At the r²SCAN level, LaCuSeS (P21/c, no. 14) shows a C44 of 44.4 GPa, a C55 of 33.3 GPa, a C66 of 45.5 GPa, a C15 of 2.0 GPa, a C25 of -1.9 GPa and a C35 of -4.7 GPa.
According to r²SCAN, Er4NiGa12 (Im-3m) has a C11 of 165 GPa, a C12 of 51.0 GPa and a C44 of 62.0 GPa.
According to r2SCAN+rVV10, C28H30MnN6O8S2 (P-1) has a C11 of 16.4 GPa, a C12 of 7.4 GPa, a C13 of 13.5 GPa, a C22 of 28.3 GPa, a C23 of 15.1 GPa and a C33 of 30.7 GPa.
According to r²SCAN, AgGa5Al6 (C2/m, no. 12) has a C46 of 3.9 GPa.
According to r²SCAN, Y3IrAg (Fmmm, no. 69) has a C11 of 150 GPa, a C12 of 45.4 GPa, a C13 of 46.8 GPa, a C22 of 93.7 GPa, a C23 of 58.7 GPa and a C33 of 109 GPa.
According to r²SCAN, Y2In3Al3 (Pmmm) has a C11 of 129 GPa, a C12 of 39.6 GPa, a C13 of 36.5 GPa, a C22 of 129 GPa, a C23 of 37.3 GPa and a C33 of 129 GPa.
At the r2SCAN+rVV10 level, C18H22Br4Hg2S2 (P-1) shows a C24 of 0.2 GPa, a C25 of -0.4 GPa, a C26 of -0.5 GPa, a C34 of 2.8 GPa, a C35 of 3.3 GPa and a C36 of 1.1 GPa.
At the r²SCAN level, Sr2GaSn (P21/m, no. 11) shows a C46 of 2.7 GPa.
According to r²SCAN, ordered W0.5Mo0.5 (Cm, no. 8) has a C11 of 509 GPa, a C12 of 183 GPa, a C13 of 199 GPa, a C22 of 525 GPa, a C23 of 181 GPa and a C33 of 510 GPa.
According to r2SCAN+U, BaFe2(PO4)2 (P1, no. 1) has a C11 of 181 GPa, a C12 of 72.2 GPa, a C13 of 43.9 GPa, a C22 of 192 GPa, a C23 of 44.4 GPa and a C33 of 73.1 GPa.
At the r2SCAN+U level, CaMnGe2O7 (C2) shows a C44 of 63.7 GPa, a C55 of 92.6 GPa, a C66 of 57.3 GPa, a C15 of 4.2 GPa, a C25 of 41.3 GPa and a C35 of 25.4 GPa.
According to r²SCAN, Y2ScHfN4 (P2/m, no. 10) has a C44 of 161 GPa, a C55 of 159 GPa, a C66 of 150 GPa, a C15 of -5.3 GPa, a C25 of 4.2 GPa and a C35 of -2.1 GPa.
At the r²SCAN level, VNi6In (P4/mmm, no. 123) shows a C11 of 294 GPa, a C12 of 159 GPa, a C13 of 159 GPa, a C33 of 284 GPa, a C44 of 121 GPa and a C66 of 136 GPa.
According to r2SCAN+rVV10, SrLa2Se4 (I-42d) has a C11 of 121 GPa, a C12 of 30.7 GPa, a C13 of 32.9 GPa, a C33 of 120 GPa, a C44 of 30.2 GPa and a C66 of 26.4 GPa.
According to r2SCAN+rVV10, RbAuS (Cmcm, no. 63) has a C44 of 15.3 GPa, a C55 of 5.3 GPa and a C66 of 4.3 GPa.
According to r²SCAN, Y4RuIr3 (P4/mmm) has a C11 of 181 GPa, a C12 of 124 GPa, a C13 of 99.9 GPa, a C33 of 207 GPa, a C44 of 55.5 GPa and a C66 of 56.4 GPa.